First-principles data

r2SCAN run on Ti2TaCo3 (space group Cm) finished: unit cell volume = 320.7 Å³, number of atoms in the cell = 24, volume per atom = 13.36 Å³
MS2 run on TaCl5 (space group C2/m) finished: cell volume = 2200 Å³, number of atoms in the cell = 72
PET-OMAD-S (machine-learned potential) run on LaGa2Al4 (space group Cmmm) finished: volume of the unit cell = 263.6 Å³, number of formula units Z = 2
r2SCAN run on Ti2RuAl (space group Fm-3m) finished: cell volume V (Z = 4) = 242.2 Å³, volume per atom = 15.14 Å³
MS-PBEl run on Ba2TaPbO6 (space group P4/mmm) finished: conventional cell volume (10 atoms) = 158.3 Å³, volume per atom = 15.83 Å³
BLYP run on chalcostibite CuSbS2 finished: unit cell volume = 385.0 Å³, number of formula units Z = 4, volume per atom = 24.06 Å³
r2SCAN run on LiLuTi2O6 (space group R3) finished: cell volume (hexagonal axes) = 333.3 Å³, number of formula units Z = 3
MACE-MPA-0+D3(BJ) (machine-learned potential) run on Cu3AgHg2Si2Se4Te4 (space group C2) finished: conventional cell volume (Z = 2) = 827.5 Å³, volume per atom = 25.86 Å³
PBE run on beta-Ge3N4 (space group P63/m) finished: unit cell volume (14 atoms) = 180.0 Å³, volume per atom = 12.86 Å³
r2SCAN run on HgPb2SnS4 (space group Cmmm) finished: volume of the conventional unit cell = 396.2 Å³, number of formula units Z = 2
HSE06+D3 run on K2CN2 (space group C2/m) finished: volume of the unit cell (Z = 2) = 172.2 Å³, volume per atom = 17.22 Å³
rev-vdW-DF2 run on Ge4SSe3 (space group Pm) finished: cell volume = 183.5 Å³, number of formula units Z = 1, volume per atom = 22.94 Å³
r2SCAN run on Ba7LaTa15TcO48 (space group P3) finished: volume of the unit cell = 1107 Å³, number of atoms in the cell = 72, volume per atom = 15.38 Å³
r2SCAN run on ThPd4 (space group Imma) finished: unit cell volume = 356.8 Å³, number of atoms in the cell = 20
PBEsol run on InGa3Al3Sb7 (space group R3m) finished: unit-cell volume (hexagonal axes) = 1250 Å³, number of atoms in the cell = 42, volume per atom = 29.75 Å³
PBEsol run on Ag2CuSnSe4 (space group I-4) finished: volume of the conventional unit cell (Z = 2) = 395.5 Å³
r2SCAN run on SrLa3Cr2Ru2O12 (space group P1) finished: conventional cell volume = 241.2 Å³, number of atoms in the cell = 20
r2SCAN run on A15 V3Sn finished: unit cell volume = 120.2 Å³, number of atoms in the cell = 8
r2SCAN run on Pb4CdS5 (space group I4/mmm) finished: volume of the conventional unit cell (20 atoms) = 514.8 Å³
PET-MAD-S 1.6 (machine-learned potential) run on PbCdTe2 (space group Pmn2_1) (remark: doubtful: it relaxed to a cell whose proportions differ from the given one's by over 8%) finished: volume of the conventional unit cell = 288.8 Å³, number of atoms in the cell = 8, volume per atom = 36.10 Å³
r2SCAN run on Hf4Ni4Si7 (space group I4/mmm) finished: unit cell volume (Z = 4) = 832.2 Å³, volume per atom = 13.87 Å³
PBEsol run on YSc2Pb4 (space group Immm) finished: unit cell volume = 376.9 Å³, number of atoms in the cell = 14, volume per atom = 26.92 Å³
HISS+SOC run on TaP (space group I4_1md) finished: unit cell volume = 123.5 Å³, number of atoms in the cell = 8, volume per atom = 15.44 Å³
HSE06 run on AlSe2 (space group P1) finished: unit cell volume = 158.1 Å³, number of atoms in the cell = 6